{"compound": "orthorhombic TiPdGe", "space_group": "Pnma", "method": "r2SCAN", "remark": "metallic, and in good metals electrons carry most of the heat", "bulk over shear modulus": 2.18, "longitudinal sound speed [km/s]": 5.72, "transverse sound speed [km/s]": 3.05, "mean sound speed [km/s]": 3.41, "Debye temperature [K]": 407, "minimum lattice thermal conductivity [W/(m K)]": 1.1}
{"compound": "Ca3La2", "space_group": "R-3m", "method": "r2SCAN", "remark": "metallic, and in good metals electrons carry most of the heat", "bulk over shear modulus": 1.79, "longitudinal sound speed [km/s]": 3.34, "transverse sound speed [km/s]": 1.89, "mean sound speed [km/s]": 2.10, "Debye temperature [K]": 180, "minimum lattice thermal conductivity [W/(m K)]": 0.33}
{"compound": "monoclinic MnTiVS₄", "space_group": "Cm", "method": "r2SCAN", "bulk over shear modulus": 1.64, "longitudinal sound speed [km/s]": 5.94, "transverse sound speed [km/s]": 3.44, "mean sound speed [km/s]": 3.82, "Debye temperature [K]": 437, "minimum lattice thermal conductivity [W/(m K)]": 1.1}
{"compound": "trigonal Ba₆Rh₂Ag", "space_group": "P3̄1m", "method": "r2SCAN", "remark": "metallic, and in good metals electrons carry most of the heat", "bulk over shear modulus": 2.30, "longitudinal sound speed [km/s]": 2.40, "transverse sound speed [km/s]": 1.26, "mean sound speed [km/s]": 1.41, "Debye temperature [K]": 118, "minimum lattice thermal conductivity [W/(m K)]": 0.22}
{"compound": "triclinic C₁₈H₃₂Cl₂CoN₁₂O₄", "space_group": "P1̄", "method": "r2SCAN+rVV10", "bulk over shear modulus": 2.65, "longitudinal sound speed [km/s]": 3.74, "transverse sound speed [km/s]": 1.87, "mean sound speed [km/s]": 2.10, "Debye temperature [K]": 294, "minimum lattice thermal conductivity [W/(m K)]": 0.92}
{"compound": "triclinic ordered Mg₀.₂₅Cd₀.₇₅SeO₃", "space_group": "P1̄", "method": "r2SCAN", "bulk over shear modulus": 2.00, "longitudinal sound speed [km/s]": 4.08, "transverse sound speed [km/s]": 2.24, "mean sound speed [km/s]": 2.49, "Debye temperature [K]": 303, "minimum lattice thermal conductivity [W/(m K)]": 0.79}
{"compound": "NpSi", "space_group": "Cmcm", "method": "r2SCAN", "remark": "metallic, and in good metals electrons carry most of the heat", "bulk over shear modulus": 1.42, "longitudinal sound speed [km/s]": 3.80, "transverse sound speed [km/s]": 2.29, "mean sound speed [km/s]": 2.53, "Debye temperature [K]": 267, "minimum lattice thermal conductivity [W/(m K)]": 0.59}
{"compound": "Hf2Cu2GeSiAs2", "space_group": "P-4m2", "method": "r2SCAN", "remark": "metallic, and in good metals electrons carry most of the heat", "bulk over shear modulus": 1.70, "longitudinal sound speed [km/s]": 5.00, "transverse sound speed [km/s]": 2.87, "mean sound speed [km/s]": 3.19, "Debye temperature [K]": 376, "minimum lattice thermal conductivity [W/(m K)]": 0.94}
{"compound": "Sr2PtAuIn4", "space_group": "Amm2", "method": "r2SCAN", "remark": "metallic, and in good metals electrons carry most of the heat", "bulk over shear modulus": 1.96, "longitudinal sound speed [km/s]": 3.27, "transverse sound speed [km/s]": 1.80, "mean sound speed [km/s]": 2.01, "Debye temperature [K]": 204, "minimum lattice thermal conductivity [W/(m K)]": 0.45}
{"compound": "tetragonal Ti₃Rh₂Pd", "space_group": "P4/mmm", "method": "r2SCAN", "remark": "metallic, and in good metals electrons carry most of the heat", "bulk over shear modulus": 2.92, "longitudinal sound speed [km/s]": 5.61, "transverse sound speed [km/s]": 2.72, "mean sound speed [km/s]": 3.05, "Debye temperature [K]": 368, "minimum lattice thermal conductivity [W/(m K)]": 1.0}
{"compound": "monoclinic C₁₁H₉ClCuN₉", "space_group": "P2₁/m", "method": "r2SCAN+rVV10", "bulk over shear modulus": 2.45, "longitudinal sound speed [km/s]": 3.76, "transverse sound speed [km/s]": 1.93, "mean sound speed [km/s]": 2.16, "Debye temperature [K]": 298, "minimum lattice thermal conductivity [W/(m K)]": 0.91}
{"compound": "tetragonal Hf₅Fe₄Ir", "space_group": "P4/mmm", "method": "r2SCAN", "remark": "metallic, and in good metals electrons carry most of the heat", "bulk over shear modulus": 2.14, "longitudinal sound speed [km/s]": 4.47, "transverse sound speed [km/s]": 2.40, "mean sound speed [km/s]": 2.68, "Debye temperature [K]": 317, "minimum lattice thermal conductivity [W/(m K)]": 0.82}
{"compound": "tetragonal SrAg₆In₂", "space_group": "P4/mmm", "method": "r2SCAN", "remark": "metallic, and in good metals electrons carry most of the heat", "bulk over shear modulus": 3.62, "longitudinal sound speed [km/s]": 3.27, "transverse sound speed [km/s]": 1.47, "mean sound speed [km/s]": 1.66, "Debye temperature [K]": 176, "minimum lattice thermal conductivity [W/(m K)]": 0.44}
{"compound": "LaHfIn6", "space_group": "P4/mmm", "method": "r2SCAN", "remark": "metallic, and in good metals electrons carry most of the heat", "bulk over shear modulus": 2.31, "longitudinal sound speed [km/s]": 3.50, "transverse sound speed [km/s]": 1.84, "mean sound speed [km/s]": 2.05, "Debye temperature [K]": 211, "minimum lattice thermal conductivity [W/(m K)]": 0.47}
{"compound": "TiNiPt2", "space_group": "P4/mmm", "method": "r2SCAN", "remark": "metallic, and in good metals electrons carry most of the heat", "bulk over shear modulus": 2.01, "longitudinal sound speed [km/s]": 5.22, "transverse sound speed [km/s]": 2.86, "mean sound speed [km/s]": 3.18, "Debye temperature [K]": 394, "minimum lattice thermal conductivity [W/(m K)]": 1.1}
{"compound": "Cs2MnBr4", "space_group": "Pnma", "method": "r2SCAN+U+rVV10", "bulk over shear modulus": 2.42, "longitudinal sound speed [km/s]": 2.27, "transverse sound speed [km/s]": 1.17, "mean sound speed [km/s]": 1.31, "Debye temperature [K]": 116, "minimum lattice thermal conductivity [W/(m K)]": 0.23}
{"compound": "Hf4GaSi3", "space_group": "Pmm2", "method": "r2SCAN", "remark": "metallic, and in good metals electrons carry most of the heat", "bulk over shear modulus": 1.64, "longitudinal sound speed [km/s]": 5.16, "transverse sound speed [km/s]": 2.99, "mean sound speed [km/s]": 3.32, "Debye temperature [K]": 382, "minimum lattice thermal conductivity [W/(m K)]": 0.93}
{"compound": "orthorhombic Ba₂Au₅Zn₅", "space_group": "Amm2", "method": "r2SCAN", "remark": "metallic, and in good metals electrons carry most of the heat", "bulk over shear modulus": 3.15, "longitudinal sound speed [km/s]": 3.10, "transverse sound speed [km/s]": 1.46, "mean sound speed [km/s]": 1.65, "Debye temperature [K]": 177, "minimum lattice thermal conductivity [W/(m K)]": 0.44}
{"compound": "orthorhombic Sc₅Pt₆In", "space_group": "Immm", "method": "r2SCAN", "remark": "metallic, and in good metals electrons carry most of the heat", "bulk over shear modulus": 3.80, "longitudinal sound speed [km/s]": 4.11, "transverse sound speed [km/s]": 1.82, "mean sound speed [km/s]": 2.05, "Debye temperature [K]": 234, "minimum lattice thermal conductivity [W/(m K)]": 0.63}
{"compound": "monoclinic Rb₃BaCe₂S₆", "space_group": "C2/m", "method": "r2SCAN+rVV10", "remark": "metallic, and in good metals electrons carry most of the heat", "bulk over shear modulus": 1.81, "longitudinal sound speed [km/s]": 4.16, "transverse sound speed [km/s]": 2.35, "mean sound speed [km/s]": 2.61, "Debye temperature [K]": 249, "minimum lattice thermal conductivity [W/(m K)]": 0.51}
{"compound": "Li2CeBr6", "space_group": "P-31m", "method": "r2SCAN+rVV10", "bulk over shear modulus": 1.87, "longitudinal sound speed [km/s]": 2.57, "transverse sound speed [km/s]": 1.44, "mean sound speed [km/s]": 1.60, "Debye temperature [K]": 156, "minimum lattice thermal conductivity [W/(m K)]": 0.33}
{"compound": "β-iron(III) oxide", "measured": "Fe2O3 (R-3c): longitudinal speed of sound = 7.91 km/s (298 K), Debye temperature = 660 K (calorimetric, near 0 K, from T^3 law); Fe2O3 (hematite, R-3c): transverse speed of sound = 4.163 km/s (polycrystal, 298 K, ultrasonic interferometry)", "method": "r2SCAN+U", "bulk over shear modulus": 2.42, "longitudinal sound speed [km/s]": 7.85, "transverse sound speed [km/s]": 4.05, "mean sound speed [km/s]": 4.53, "Debye temperature [K]": 617, "minimum lattice thermal conductivity [W/(m K)]": 1.9}
{"compound": "triclinic C₈H₂Ag₅N₅O₉", "space_group": "P1̄", "method": "r2SCAN+rVV10", "bulk over shear modulus": 3.35, "longitudinal sound speed [km/s]": 3.67, "transverse sound speed [km/s]": 1.70, "mean sound speed [km/s]": 1.91, "Debye temperature [K]": 249, "minimum lattice thermal conductivity [W/(m K)]": 0.75}
{"compound": "cubic ScPdAuAl", "space_group": "F4̄3m", "method": "r2SCAN", "remark": "metallic, and in good metals electrons carry most of the heat", "bulk over shear modulus": 5.59, "longitudinal sound speed [km/s]": 4.23, "transverse sound speed [km/s]": 1.61, "mean sound speed [km/s]": 1.82, "Debye temperature [K]": 212, "minimum lattice thermal conductivity [W/(m K)]": 0.63}
{"compound": "hexagonal Y₃Mn₂C₆", "space_group": "P6₃/m", "method": "r2SCAN", "remark": "metallic, and in good metals electrons carry most of the heat", "bulk over shear modulus": 2.11, "longitudinal sound speed [km/s]": 6.59, "transverse sound speed [km/s]": 3.55, "mean sound speed [km/s]": 3.96, "Debye temperature [K]": 503, "minimum lattice thermal conductivity [W/(m K)]": 1.4}
{"compound": "cubic Ba₃Ir₄Ga₄", "space_group": "I4̄3m", "method": "r2SCAN", "remark": "metallic, and in good metals electrons carry most of the heat", "bulk over shear modulus": 2.78, "longitudinal sound speed [km/s]": 3.80, "transverse sound speed [km/s]": 1.88, "mean sound speed [km/s]": 2.11, "Debye temperature [K]": 223, "minimum lattice thermal conductivity [W/(m K)]": 0.53}
{"compound": "tetragonal Lu₂BiO₂", "space_group": "I4/mmm", "method": "r2SCAN", "remark": "metallic, and in good metals electrons carry most of the heat", "bulk over shear modulus": 2.18, "longitudinal sound speed [km/s]": 3.55, "transverse sound speed [km/s]": 1.90, "mean sound speed [km/s]": 2.12, "Debye temperature [K]": 236, "minimum lattice thermal conductivity [W/(m K)]": 0.57}
{"compound": "orthorhombic ZrAsS", "space_group": "Immm", "method": "r2SCAN", "remark": "metallic, and in good metals electrons carry most of the heat", "bulk over shear modulus": 1.53, "longitudinal sound speed [km/s]": 5.95, "transverse sound speed [km/s]": 3.52, "mean sound speed [km/s]": 3.90, "Debye temperature [K]": 432, "minimum lattice thermal conductivity [W/(m K)]": 1.0}
{"compound": "In2AlAsSe3", "space_group": "Cm", "method": "r2SCAN+rVV10", "bulk over shear modulus": 1.85, "longitudinal sound speed [km/s]": 3.63, "transverse sound speed [km/s]": 2.04, "mean sound speed [km/s]": 2.27, "Debye temperature [K]": 224, "minimum lattice thermal conductivity [W/(m K)]": 0.47}
{"compound": "Cs2NaAs", "space_group": "P63/mmc", "method": "r2SCAN+rVV10", "bulk over shear modulus": 1.73, "longitudinal sound speed [km/s]": 2.57, "transverse sound speed [km/s]": 1.47, "mean sound speed [km/s]": 1.63, "Debye temperature [K]": 143, "minimum lattice thermal conductivity [W/(m K)]": 0.27}
{"compound": "triclinic Y₄MgMn₃O₁₂", "space_group": "P1̄", "method": "r2SCAN+U", "bulk over shear modulus": 2.10, "longitudinal sound speed [km/s]": 7.27, "transverse sound speed [km/s]": 3.92, "mean sound speed [km/s]": 4.37, "Debye temperature [K]": 584, "minimum lattice thermal conductivity [W/(m K)]": 1.7}
{"compound": "Ba2Cu2NiF12", "space_group": "P-1", "method": "r2SCAN+U", "bulk over shear modulus": 2.10, "longitudinal sound speed [km/s]": 4.42, "transverse sound speed [km/s]": 2.38, "mean sound speed [km/s]": 2.66, "Debye temperature [K]": 335, "minimum lattice thermal conductivity [W/(m K)]": 0.92}